First-principles data

* Sr10Mn7Re8O44 (P-3): r2SCAN+U cell volume V (69 atoms) 949.4 Å³
* Ga5AlP4As2 (No. 156): GFN1-xTB (tight binding) cell volume V 286.3 Å³, number of atoms in the cell 12